First-principles data

compound, space group, system, observed, method, remark, result
Na5Nd4Si4O16F, "I-4, no. 82", -, -, r2SCAN, -, Bader partial charge averaged over Na sites 0.89 e; Bader partial charge averaged over Nd sites 2.27 e; Bader partial charge averaged over Si sites 3.30 e; Bader partial charge averaged over O sites -1.62 e; Bader partial charge averaged over F sites -0.86 e
DyAgSn, "P63mc, no. 186", -, -, r2SCAN, -, unscreened plasma energy of the conduction electrons 1.91 eV; lowest of the three principal unscreened plasma energies 1.33 eV; lowest plasmon energy 13.10 eV; solar absorptance at zero transmittance 50 %; luminous transmittance of a 10 nm thick film 18 %; width of the energy range where the principal components of Re ε differ in sign 0.02 eV
ordered AlP0.5As0.5, "P-4m2, no. 115", at 4 GPa, -, PBEsol, doubtful, static ε_r 11
Sr5Mn3O12F, "P63/m, no. 176", -, -, r2SCAN+U, -, "B/G ratio 2.21; longitudinal wave velocity 5.40 km/s; transverse sound velocity 2.87 km/s; Debye sound velocity v_D 3.21 km/s; Debye temperature θ_D 387 K; κ_L,min 1.0 W/m·K"
Ru4NiRh3P4, "P-43m, no. 215", -, -, PBEsol, without LO-TO splitting, highest-frequency Γ mode without LO–TO splitting 392 cm⁻¹
tantalum(III) nitride (TaN), "P-62m, no. 189", "(11-20) slab, 3 Ta termination above N", "TaN (phase not stated): work function = 4.3 eV (film, approximate, gate metal)", r2SCAN, -, electron work function 4.3 eV
Y3Pt4Al2, "C2/m, no. 12", -, -, r2SCAN, -, width of the energy range where the principal components of Re ε differ in sign 0.00 eV; avg. Im ε_inter for λ from 800 to 2500 nm 38
NbW5, "Cmmm, no. 65", -, -, r2SCAN, -, plasma energy ħω_p 6.9 eV; root-mean-square Fermi velocity 0.89 ×10⁶ m/s; logarithmic average phonon frequency ω_log 20 meV; Allen–Dynes root-mean-square phonon frequency ω_2 22 meV; λ⟨(ħω)²⟩ 95 meV²; phonon energy ħω where cumulative λ(ω) reaches λ/2 20 meV
Y3ScO6, Ia-3, at 600 K, -, r2SCAN, -, third-order anharmonic force in classically sampled thermal configurations as a percent of the harmonic force 20; Γ_4ph as a percentage of Γ_total for heat-carrying phonons 4; coherence contribution to lattice thermal conductivity in percent 20
Mg4RhZn3, "P4/mmm, no. 123", -, -, r2SCAN, "metallic, and in good metals electrons carry most of the heat", "B/G ratio 2.19; longitudinal wave velocity 4.83 km/s; transverse sound velocity 2.57 km/s; Debye sound velocity v_D 2.88 km/s; Debye temperature θ_D 337 K; κ_L,min 0.86 W/m·K"
zircon-type EuCrO4, -, at 600 K, -, r2SCAN, -, upper cut-off frequency enclosing 50% of the integrated spectral thermal conductivity κ(ω) for 100 nm grains 55 cm⁻¹; upper cut-off frequency enclosing 90% of the integrated spectral thermal conductivity κ(ω) for 100 nm grains 139 cm⁻¹
film of Nb(110) on HfC(001), -, -, -, r2SCAN+rVV10, -, interfacial work of separation 3.28 J/m2; work of adhesion (capped at twice the metal surface energy) 3.28 J/m2; equilibrium wetting angle θ_eq 71 degrees; interlayer distance at the interface 1.96 angstrom
Tl3Ga3SeS2Te3, "P1, no. 1", at 2 GPa, -, r2SCAN+D3(BJ), -, volume per atom 26 Å³/atom
Ba3Al4O9, "P-1, no. 2", point defect O_i, -, HSE06, further charges may be stable, transition level (0/2-) above E_v 2.71 eV; transition level (0/2-) below E_c 2.71 eV
Sr2IrC, "Immm, no. 71", -, -, r2SCAN+rVV10, -, interband ε_2 at 3 eV 4.3; interband ε_2 at 5 eV 3.3
amorphous Sn46Ga29Zn16Hf9 oxide, -, -, -, r2SCAN, a learned potential made the glass, ε_s 14.391
Cs4EuBr6, "R-3c, no. 167", -, -, r2SCAN+rVV10, -, ab-plane effective electron mass 0.41 m_e; electron effective mass along [001] 0.37 m_e
NiIr3, "R-3m, no. 166", -, -, r2SCAN, -, "CIELAB lightness L* 89; a* (CIELAB colour) 0.00; CIELAB b* (+ yellow, − blue) 2; C* value in CIELAB color space 2"
VPd2Cu2, "C2/m, no. 12", -, -, r2SCAN, -, Pd quadrupolar coupling magnitude 81.1 MHz; highest Pd NQR frequency 24.3 MHz; EFG V_zz (Cu) -1.58 ×10²¹ V/m²; η_Q(Cu) 0.59; Cu quadrupolar coupling magnitude 8.40 MHz; highest Cu NQR frequency 4.44 MHz
NiMnS4, "Imma, no. 74", -, -, r2SCAN, -, D(E_F) 0.097 per eV per atom
V3Cr2Ni, P4/mmm, -, -, r2SCAN with spin–orbit coupling, -, MAE density -0.34 MJ/m³; magnetic polarization J (spin only) 0.13 T
tantalum heminitride (Ta2N), "P-31m, no. 162", -, -, r2SCAN, -, elastic constant C11 509 GPa; elastic constant C12 178 GPa; elastic constant C13 210 GPa; elastic constant C33 508 GPa; elastic constant C44 176 GPa; elastic constant C15 -31.7 GPa
Ti3Mn2C, R32, -, -, r2SCAN, -, crystallographic density D_x 5.31 g/cm^3; energy of cohesion 4.98 eV atom⁻¹; density of states at the Fermi level 0.74 per eV per atom
C2H6CoO6, P21/c, -, -, r2SCAN+U+rVV10, -, average Bader volume of Co 9.3 Å³; average Bader volume of H 3.0 Å³; average Bader volume of C 6.2 Å³; average Bader volume of O 16.2 Å³